DFT results

## A-type La$_2$O$_3$, (Va$_{\mathrm{La}}$ + Hf$_{\mathrm{La}}$) complex
r²SCAN results
remark: the host may rearrange around v_La(-1)
complex binding energy for (Hf$_{\mathrm{La}}$-Va$_{\mathrm{La}}$)$^{×}$ from Hf$_{\mathrm{La}}^{•}$ + Va$_{\mathrm{La}}$′ (positive means attraction): 0.98 eV

## monoclinic HfO$_2$, (Cu$_{\mathrm{i}}$ + Si$_{\mathrm{Hf}}$) complex
HSE06 results
complex binding energy for (Si$_{\mathrm{Hf}}$-Cu$_{\mathrm{i}}$)$^{•••}$ from Si$_{\mathrm{Hf}}^{•}$ + Cu$_{\mathrm{i}}^{••}$ (positive means attraction): 1.16 eV
complex binding energy for (Si$_{\mathrm{Hf}}$-Cu$_{\mathrm{i}}$)$^{••}$ from Si$_{\mathrm{Hf}}^{×}$ + Cu$_{\mathrm{i}}^{••}$ (positive means attraction): 1.21 eV
complex binding energy for (Si$_{\mathrm{Hf}}$-Cu$_{\mathrm{i}}$)$^{•}$ from Si$_{\mathrm{Hf}}^{×}$ + Cu$_{\mathrm{i}}^{•}$ (positive means attraction): 1.08 eV
complex binding energy for (Si$_{\mathrm{Hf}}$-Cu$_{\mathrm{i}}$)$^{×}$ from Si$_{\mathrm{Hf}}$′ + Cu$_{\mathrm{i}}^{•}$ (positive means attraction): 1.66 eV

## Si2N2O (Cmc21), vacancy of O next to interstitial H
r²SCAN results
remark: v_O–H_i(+3) is lower with its parts further apart
complex binding energy for (Va$_{\mathrm{O}}$-H$_{\mathrm{i}}$)$^{•••}$ from Va$_{\mathrm{O}}^{••}$ + H$_{\mathrm{i}}^{•}$ (positive means attraction): -1.79 eV

## HfSiO4 (I41/amd), Ti on Hf's site next to a vacancy of Si
r²SCAN results
remark: Ti_Hf–v_Si(-4) may not be converged; Ti_Hf–v_Si can rearrange into a lower defect; v_Si(-4) may not be converged; v_Si can rearrange into a lower defect
complex binding energy for (Ti$_{\mathrm{Hf}}$-Va$_{\mathrm{Si}}$)′′′′ from Ti$_{\mathrm{Hf}}^{×}$ + Va$_{\mathrm{Si}}$′′′′ (positive means attraction): 1.11 eV

## monoclinic InGaZnO$_4$ (P2/m, #10), (Va$_{\mathrm{Ga}}$ + W$_{\mathrm{In}}$) complex, ordered arrangement of the alloy atoms
HSE06 results
remark: W_In–v_Ga can rearrange into a lower defect; W_In(+3) may not be converged; v_Ga(-1) can rearrange into a lower defect; v_Ga can rearrange into a lower defect
complex binding energy for (W$_{\mathrm{In}}$-Va$_{\mathrm{Ga}}$)$^{••}$ from W$_{\mathrm{In}}^{•••}$ + Va$_{\mathrm{Ga}}$′ (positive means attraction): 1.60 eV

## ZnTe (F-43m), vacancy of Zn next to a vacancy of Zn
HSE06 results
remark: the host may rearrange around v_Zn–v_Zn(0); v_Zn–v_Zn can rearrange into a lower defect
complex binding energy for Fermi level at the valence band maximum (positive means attraction): 1.07 eV
complex binding energy for neutral defects (positive means attraction): 1.07 eV

## HfZrO$_4$ (Pc, #7), (Y$_{\mathrm{Hf}}$ + La$_{\mathrm{Zr}}$) complex, ordered arrangement of the alloy atoms
PBE0 results
remark: the host may rearrange around La_Zr–Y_Hf(+1); the host may rearrange around La_Zr(+1)
complex binding energy for (La$_{\mathrm{Zr}}$-Y$_{\mathrm{Hf}}$)$^{•}$ from La$_{\mathrm{Zr}}^{•}$ + Y$_{\mathrm{Hf}}^{×}$ (positive means attraction): 0.85 eV

## diamond cubic Si (Fd-3m), Zn on Si's site next to interstitial Si
HSE06 results
remark: Zn_Si–Si_i(+1) has rearranged away from the named sites
complex binding energy for Fermi level in the middle of the gap (positive means attraction): 3.62 eV

## hexagonal BN, (Be$_{\mathrm{B}}$ + B$_{\mathrm{N}}$) complex
HSE06 results
remark: B_N–Be_B(+1) may not be converged; B_N(+1) may not be converged
complex binding energy for (B$_{\mathrm{N}}$-Be$_{\mathrm{B}}$)$^{•}$ from B$_{\mathrm{N}}^{•}$ + Be$_{\mathrm{B}}^{×}$ (positive means attraction): 3.46 eV

## bixbyite In$_2$O$_3$, (Va$_{\mathrm{In}}$ + Zn$_{\mathrm{In}}$) complex
PBE0 results
complex binding energy for (Zn$_{\mathrm{In}}$-Va$_{\mathrm{In}}$)′ from Zn$_{\mathrm{In}}$′ + Va$_{\mathrm{In}}^{×}$ (positive means attraction): 0.50 eV

## GaN, (Be$_{\mathrm{i}}$ + Li$_{\mathrm{Ga}}$) complex
HSE06 results
remark: Li_Ga–Be_i can rearrange into a lower defect
complex binding energy for (Li$_{\mathrm{Ga}}$-Be$_{\mathrm{i}}$)$^{•}$ from Li$_{\mathrm{Ga}}$′ + Be$_{\mathrm{i}}^{••}$ (positive means attraction): 3.01 eV

## alpha-quartz SiO$_2$ (P3$_2$21, #154), (Zr$_{\mathrm{Si}}$ + C$_{\mathrm{O}}$) complex
HSE06 results
remark: C_O–Zr_Si(-2) has rearranged away from the named sites
complex binding energy for Fermi level at the conduction band minimum (positive means attraction): 0.97 eV

## diamond-cubic Ge (Fd-3m), Sb on Ge's site next to interstitial F
HSE06 results
complex binding energy for (Sb$_{\mathrm{Ge}}$-F$_{\mathrm{i}}$)$^{×}$ from Sb$_{\mathrm{Ge}}^{•}$ + F$_{\mathrm{i}}$′ (positive means attraction): 0.41 eV

## CdTe, (Na$_{\mathrm{Cd}}$ + In$_{\mathrm{Cd}}$) complex
r²SCAN results
complex binding energy for (In$_{\mathrm{Cd}}$-Na$_{\mathrm{Cd}}$)$^{×}$ from In$_{\mathrm{Cd}}^{•}$ + Na$_{\mathrm{Cd}}$′ (positive means attraction): 0.31 eV

## zinc-blende AlAs (F-43m), Be on Al's site next to a vacancy of As
r²SCAN results
complex binding energy for (Be$_{\mathrm{Al}}$-Va$_{\mathrm{As}}$)$^{••}$ from Be$_{\mathrm{Al}}$′ + Va$_{\mathrm{As}}^{•••}$ (positive means attraction): 1.58 eV
complex binding energy for (Be$_{\mathrm{Al}}$-Va$_{\mathrm{As}}$)$^{×}$ from Be$_{\mathrm{Al}}$′ + Va$_{\mathrm{As}}^{•}$ (positive means attraction): 0.91 eV
complex binding energy for (Be$_{\mathrm{Al}}$-Va$_{\mathrm{As}}$)′ from Be$_{\mathrm{Al}}$′ + Va$_{\mathrm{As}}^{×}$ (positive means attraction): 0.55 eV

## monoclinic ZrO$_2$ (P2$_1$/c, #14), (Si$_{\mathrm{Zr}}$ + N$_{\mathrm{O}}$) complex
HSE06 results
complex binding energy for Fermi level in the middle of the gap (positive means attraction): 0.43 eV
complex binding energy for neutral defects (positive means attraction): 0.73 eV

## 4H-SiC, (C$_{\mathrm{i}}$ + B$_{\mathrm{Si}}$) complex
HSE06 results
complex binding energy for Fermi level at the valence band maximum (positive means attraction): 3.80 eV
complex binding energy for Fermi level in the middle of the gap (positive means attraction): 3.51 eV
complex binding energy for Fermi level at the conduction band minimum (positive means attraction): 1.20 eV
complex binding energy for neutral defects (positive means attraction): 4.56 eV

## C (Fd-3m), Sn on C's site next to interstitial H
HSE06 results
complex binding energy for Fermi level at the valence band maximum (positive means attraction): 1.05 eV
complex binding energy for Fermi level in the middle of the gap (positive means attraction): -0.07 eV
complex binding energy for Fermi level at the conduction band minimum (positive means attraction): -0.10 eV
complex binding energy for neutral defects (positive means attraction): -0.25 eV

## zinc-blende GaAs (F-43m), Si on As's site next to Sn on Ga's site
HSE06 results
complex binding energy for (Si$_{\mathrm{As}}$-Sn$_{\mathrm{Ga}}$)$^{×}$ from Si$_{\mathrm{As}}$′ + Sn$_{\mathrm{Ga}}^{•}$ (positive means attraction): 0.54 eV

## cubic CaF$_2$ (Fm-3m, #225), (Va$_{\mathrm{Ca}}$ + Na$_{\mathrm{Ca}}$) complex
PBE0 results
remark: Na_Ca–v_Ca(-3) may not be converged
complex binding energy for (Na$_{\mathrm{Ca}}$-Va$_{\mathrm{Ca}}$)′′′ from Na$_{\mathrm{Ca}}$′ + Va$_{\mathrm{Ca}}$′′ (positive means attraction): -1.03 eV

## rutile SnO2 (P42/mnm), Zn on Sn's site next to Zn on Sn's site
HSE06 results
remark: the host may rearrange around Zn_Sn–Zn_Sn(0)
complex binding energy for neutral defects (positive means attraction): 1.96 eV

## α-SnO, (Y$_{\mathrm{Sn}}$ + F$_{\mathrm{O}}$) complex
HSE06 results
remark: F_O–Y_Sn(+2) has rearranged away from the named sites
complex binding energy for Fermi level at the valence band maximum (positive means attraction): 0.18 eV

## AlN, (Va$_{\mathrm{Al}}$ + C$_{\mathrm{N}}$) complex
HSE06 results
remark: C_N–v_Al(+5) can rearrange into a lower defect; C_N–v_Al(+5) may not be converged; C_N–v_Al can rearrange into a lower defect; C_N(+5) may not be converged; v_Al can rearrange into a lower defect
complex binding energy for Fermi level at the valence band maximum (positive means attraction): 6.71 eV

## 2H-WSe$_2$ (P6$_3$/mmc, #194), (Va$_{\mathrm{W}}$ + Re$_{\mathrm{W}}$) complex
r²SCAN results
remark: the donor level of Re_W is probably too deep
complex binding energy for (Re$_{\mathrm{W}}$-Va$_{\mathrm{W}}$)$^{×}$ from Re$_{\mathrm{W}}^{•}$ + Va$_{\mathrm{W}}$′ (positive means attraction): 0.55 eV
complex binding energy for (Re$_{\mathrm{W}}$-Va$_{\mathrm{W}}$)′ from Re$_{\mathrm{W}}^{•}$ + Va$_{\mathrm{W}}$′′ (positive means attraction): 0.96 eV
complex binding energy for (Re$_{\mathrm{W}}$-Va$_{\mathrm{W}}$)′′ from Re$_{\mathrm{W}}^{×}$ + Va$_{\mathrm{W}}$′′ (positive means attraction): 1.09 eV